DFT results

Task: estimate the r2SCAN meta-GGA result for GdGaUO6 [P21, No. 4].
Answer: unit cell volume 244.1 Å³, number of atoms in the cell 18 and volume per atom 13.56 Å³

Q: What does DFT (PBEsol) give for Al$_{2}$InPAs$_{2}$ [No. 156]?
A: The volume of the unit cell (Z = 1) is 142.2 Å³.

Q: What does HSE06 hybrid DFT give for BaZnIn [C2/m]?
A: The volume of the unit cell is 362.6 Å³ and the number of atoms in the cell is 12.

Task: estimate the DFT (PBE) result for the lithium copper oxide LiCuO [No. 139].
Answer: cell volume 281.3 Å³ and number of formula units Z 8